DFT results

| Formula | Space group | System | Theory | Upper cut-off frequency enclosing 50% of the integrated spectral thermal conductivity κ(ω) [cm^-1] | Upper cut-off frequency enclosing 90% of the integrated spectral thermal conductivity κ(ω) [cm^-1] |
|---|---|---|---|---|---|
| SnS2 | Fd-3m | at 600 K | r2SCAN meta-GGA | 40 | 76 |
| double perovskite Sr2InOsO6 | - | temp. 300 K | r2SCAN meta-GGA | 60 | 200 |
| CuSc5S8 | F-43m | at 300 K | r2SCAN meta-GGA | 44 | 131 |
| CaRuO3 | Cmcm | at 600 K | r2SCAN meta-GGA | 121 | 403 |